{"compound": "Cu1 Pd1 Sc3", "space_group": "P2/m, No. 10", "method": "PET-OMat-S (machine-learned potential)", "E_f [eV atom⁻¹]": -0.4}
{"compound": "Li3 Np2 Pu1 Se6", "space_group": "C2/m, No. 12", "method": "r2SCAN", "distance to the convex hull [meV atom⁻¹]": 4, "cohesive energy [eV atom⁻¹]": 4.41, "density ρ [g/cm³]": 6.81, "formation energy per atom including spin-orbit coupling [eV atom⁻¹]": -1.748}
{"compound": "Be12GeB6", "space_group": "P1", "method": "r2SCAN", "E_f [eV atom⁻¹]": 0.0}
{"compound": "Cs2TaBr2Cl4", "space_group": "I4/mmm", "method": "r2SCAN+rVV10", "absolute value of the nuclear quadrupole coupling constant of tantalum [MHz]": 1654, "position of the highest-frequency peak in the tantalum NQR spectrum [MHz]": 338, "Br-site Vzz [×10²¹ V/m²]": 18.8, "asymmetry parameter of the electric field gradient at Br": 0.44, "absolute value of the nuclear quadrupole coupling constant of bromine [MHz]": 140, "position of the highest-frequency peak in the bromine NQR spectrum [MHz]": 72.3}
{"compound": "RbKFeBr4", "space_group": "P-1", "method": "r2SCAN+U+rVV10 shifted to the HSE06 gap", "direct absorption edge (α = 1 μm⁻¹) [eV]": 3.86, "calculated absorption onset relative to the band gap [eV]": 0.25, "direct absorption edge (α = 10 μm⁻¹) [eV]": 4.92, "α at 589 nm (direct transitions only) [per μm]": 0.00, "photovoltaic efficiency limit of a 0.5 μm film from direct optical transitions [%]": 0.2}
{"compound": "ordered Hf0.3Ti0.7O2", "space_group": "P2_1/c, No. 14", "method": "HSE06, of the electrons alone, at long wavelengths", "index of refraction (n)": 2.300, "birefringence": 0.178}
{"compound": "Mn11 Pd21", "space_group": "P4/mmm, No. 123", "method": "r2SCAN", "avg. Bader charge (Mn) [e]": 0.87, "avg. Bader charge (Pd) [e]": -0.46}
{"compound": "beta-lithium orthoarsenate", "method": "r2SCAN", "minimum arsenic–oxygen bond distance d_min [Å]": 1.69, "minimum lithium–oxygen bond distance d_min [Å]": 1.93}